{"formula": "ScNi2", "sg": "Fd-3m", "case": "neutral Sc vacancy, 24-atom cell, Ni-rich", "xc": "PBEsol", "energy of formation [eV]": 0.49}
{"formula": "N2NiTh", "sg": "I4/mcm, no. 140", "case": "neutral vacancy on the nitrogen sublattice (V_{N}), N-rich limit", "xc": "r²SCAN", "energy of formation [eV]": 0.97}
{"formula": "Sc3AlN4", "sg": "R-3m", "case": "neutral Al vacancy, 32-atom cell, from the pure elements", "xc": "PET-OMat-S (machine-learned potential)", "energy of formation [eV]": 7.72}
{"formula": "ordered Zr0.25Ti0.75O2", "sg": "Cm, no. 8", "case": "neutral lithium interstitial defect (Li_{i}), 36-atom cell, chemical potentials of the pure elements", "xc": "PBEsol", "energy of formation [eV]": -1.63}
{"formula": "Co2MnTi", "sg": "Fm-3m, no. 225", "case": "neutral cobalt-on-manganese antisite (Co_{Mn}), 32-atom cell, chemical potentials of the pure elements", "xc": "LAK", "remark": "doubtful: it includes the strain energy of another functional's geometry", "energy of formation [eV]": 0.52}
{"formula": "As3Ga2In", "sg": "Cm, no. 8", "case": "neutral vacancy on the arsenic sublattice (V_{As}) (next to 3 Ga and 1 In), 30-atom cell, chemical potentials of the pure elements", "xc": "revPBE+D3", "remark": "doubtful: it includes the strain energy of another functional's geometry", "energy of formation [eV]": 2.45}
{"formula": "C15 Pd2Sr", "case": "neutral nitrogen interstitial defect (N_{i}), Pd-rich environment, 24 atoms per supercell", "xc": "PBE", "energy of formation [eV]": 1.52}
{"formula": "CN2Ti3", "sg": "P-3m1, no. 164", "case": "neutral vacancy on the titanium sublattice (V_{Ti}) (site 1 of 3), 48-atom cell, chemical potentials of the pure elements", "xc": "r²SCAN+rVV10", "remark": "doubtful: it includes the strain energy of another functional's geometry", "energy of formation [eV]": 3.60}
{"formula": "N4NbZr3", "sg": "Cmmm, no. 65", "case": "neutral vacancy on the zirconium sublattice (V_{Zr}) (site 1 of 2), 32-atom cell, chemical potentials of the pure elements", "xc": "SevenNet-l3i5 (machine-learned potential)", "energy of formation [eV]": 2.68}
{"formula": "Cd5S6Zn", "sg": "P3m1, no. 156", "case": "neutral vacancy on the sulfur sublattice (V_{S}) (site 4 of 6), 48-atom cell, chemical potentials of the pure elements", "xc": "revPBE+D3(BJ)", "remark": "doubtful: it includes the strain energy of another functional's geometry", "energy of formation [eV]": 3.42}
{"formula": "ordered Sn0.125Si0.375Ge0.5", "sg": "P-43m, no. 215", "case": "neutral silicon-on-germanium antisite (Si_{Ge}), 32-atom cell, chemical potentials of the pure elements", "xc": "TPSS", "remark": "doubtful: it includes the strain energy of another functional's geometry", "energy of formation [eV]": 0.00}
{"formula": "ordered SrPd2AsSb0.5P0.5", "sg": "P4mm, no. 99", "case": "neutral vacancy on the strontium sublattice (V_{Sr}) (17-fold site), 30-atom cell, chemical potentials of the pure elements", "xc": "PBE", "energy of formation [eV]": 3.20}
{"formula": "Hf2ZrCN2", "sg": "P-3m1", "case": "neutral O interstitial, 24-atom cell, from the pure elements", "xc": "AM05", "remark": "doubtful: it includes the strain energy of another functional's geometry", "energy of formation [eV]": -0.45}
{"formula": "ordered Cd0.5Zn0.5Sn0.5Ge0.5O3", "sg": "R3, no. 146", "case": "neutral vacancy on the germanium sublattice (V_{Ge}), 40-atom cell, chemical potentials of the pure elements", "xc": "LDA", "remark": "doubtful: it includes the strain energy of another functional's geometry", "energy of formation [eV]": 9.96}
{"formula": "C3GeSi3Sn", "sg": "P3m1, no. 156", "case": "neutral tin-on-germanium antisite (Sn_{Ge}), 32-atom cell, chemical potentials of the pure elements", "xc": "PBEsol", "energy of formation [eV]": 0.66}
{"formula": "β-manganese dioxide", "sg": "P42/mnm, no. 136", "case": "neutral vacancy on the oxygen sublattice (V_{O}), O-rich limit", "xc": "r²SCAN+U", "energy of formation [eV]": 2.73}